r2SCAN+rVV10 gives glassy Ga–Te–Se (14 at.% Ga, 22 at.% Te and 64 at.% Se) (remark: a learned potential made the glass) a harmonic cV at 100 K of 0.208 J g⁻¹ K⁻¹, a harmonic cV at 150 K of 0.242 J g⁻¹ K⁻¹, a harmonic cV at 200 K of 0.257 J g⁻¹ K⁻¹, a harmonic cV at 250 K of 0.266 J g⁻¹ K⁻¹, a harmonic cV at room temperature of 0.270 J g⁻¹ K⁻¹ and a harmonic cV at 400 K of 0.275 J g⁻¹ K⁻¹.